Calculated properties

According to DFT (PBEsol), Cs2Sr2PAs in P4mm has a conventional cell volume (6 atoms) of 232.3 Å³ and a volume per atom of 38.72 Å³.
According to DFT (PBE), SnPd$_{2}$Li in Fm$\bar{3}$m has a conventional cell volume of 256.2 Å³ and a number of atoms in the cell of 16.
At the r2SCAN meta-GGA level, SnCuAg$_{2}$ in P4/mmm shows a conventional cell volume (4 atoms) of 69.28 Å³.
At the r2SCAN meta-GGA level, Al$_{3}$NPAs in P3m1 shows a conventional cell volume (Z = 1) of 105.4 Å³.
According to rev-vdW-DF2, chalcopyrite copper aluminum sulfide in I$\bar{4}$2d has a conventional cell volume of 298.2 Å³ and a number of atoms in the cell of 16.
At the r²SCAN-L level, Pd$_{5}$Pt in C2/m shows a conventional cell volume (Z = 2) of 183.9 Å³.
According to r2SCAN meta-GGA, Ga$_{2}$NaKTe$_{4}$ in I422 has a conventional cell volume (16 atoms) of 495.2 Å³.
According to PBE+D3(BJ), chalcopyrite cadmium germanium arsenide has a conventional cell volume of 407.3 Å³ and a number of atoms in the cell of 16.
At the vdW-DF2 level, iron monoaluminide (FeAl) in Pm$\bar{3}$m shows a conventional cell volume of 24.70 Å³ and a number of formula units Z of 1.
At the DFT (PBE) level, C49 HfSi2 in Cmcm shows a conventional cell volume (Z = 4) of 196.6 Å³.
According to r2SCAN meta-GGA, CmHf$_{16}$V(CN$_{2}$)$_{9}$N$_{18}$ in P3 has a conventional cell volume (63 atoms) of 783.7 Å³.
At the RPBE+D3 level, CuPt-ordered GaInP$_{2}$ shows a conventional cell volume (hexagonal axes) of 282.3 Å³ and a number of formula units Z of 3.
According to r²SCAN+U, CrKCs$_{2}$Cl$_{6}$ in Fm$\bar{3}$m has a conventional cell volume (40 atoms) of 1219 Å³.
At the PET-OMat-S (machine-learned potential) level, MgPbSSe in P3m1 shows a conventional cell volume of 125.6 Å³ and a number of atoms in the cell of 4.
At the r2SCAN meta-GGA level, Rh$_{4}$Hf$_{3}$ in R$\bar{3}$ shows a conventional cell volume (hexagonal axes, 42 atoms) of 698.5 Å³ and a volume per atom of 16.63 Å³.
According to r2SCAN meta-GGA, CaSr$_{3}$Se$_{4}$ in Pm$\bar{3}$m has a conventional cell volume of 238.7 Å³, a number of formula units Z of 1 and a volume per atom of 29.84 Å³.
At the HSE06 hybrid DFT level, CuCeGe in P6$_{3}$/mmc shows a conventional cell volume (6 atoms) of 129.2 Å³ and a volume per atom of 21.54 Å³.
According to r2SCAN meta-GGA, Na$_{6}$O$_{9}$S$_{2}$ in Fm$\bar{3}$m has a conventional cell volume of 892.2 Å³ and a number of formula units Z of 4.
According to r²SCAN+rVV10, Ti3VSe8 in R-3m has a conventional cell volume (hexagonal axes) of 802.1 Å³, a number of formula units Z of 3 and a volume per atom of 22.28 Å³.
At the r²SCAN+rVV10 level, La$_{6}$TlTe$_{8}$ in Fm$\bar{3}$m shows a conventional cell volume (60 atoms) of 2152 Å³.
At the DFT (PBEsol) level, platinum (Pt) in Fm$\bar{3}$m shows a conventional cell volume of 60.17 Å³, a number of atoms in the cell of 4 and a volume per atom of 15.04 Å³.
According to AM05, silicon dioxide (SiO$_{2}$) in P1 has a conventional cell volume of 203.2 Å³, a number of atoms in the cell of 12 and a volume per atom of 16.93 Å³.
According to optB86b-vdW, VWSiGe$_{3}$ in Amm2 has a conventional cell volume (Z = 2) of 176.3 Å³.
According to r2SCAN meta-GGA, MnWTaSi$_{6}$ in I4mm has a conventional cell volume (Z = 2) of 238.3 Å³.
At the PBE+D3(BJ) level, Li2Be2CTe in P4mm shows a conventional cell volume of 73.66 Å³ and a number of atoms in the cell of 6.
At the r²SCAN+rVV10 level, BeZnTe$_{2}$ in I$\bar{4}$2d shows a conventional cell volume (16 atoms) of 401.3 Å³ and a volume per atom of 25.08 Å³.
According to TPSS, CaTe in F-43m has a conventional cell volume (8 atoms) of 360.8 Å³.
At the DFT-LDA level, NbNiAl2 in Fm-3m shows a conventional cell volume (Z = 4) of 220.6 Å³.
At the r2SCAN meta-GGA level, PtY$_{2}$Li in Fm$\bar{3}$m shows a conventional cell volume (Z = 4) of 348.2 Å³.
According to MACE-MPA-0 (machine-learned potential), CdBa$_{2}$B$_{2}$O$_{6}$ in C2/m has a conventional cell volume (22 atoms) of 315.9 Å³.
At the r2SCAN meta-GGA level, In$_{3}$Ag$_{4}$Au in P$\bar{6}$m2 shows a conventional cell volume of 162.8 Å³ and a number of atoms in the cell of 8.
At the SG4 level, HfLiScSe$_{4}$ in Imma shows a conventional cell volume (Z = 4) of 656.2 Å³.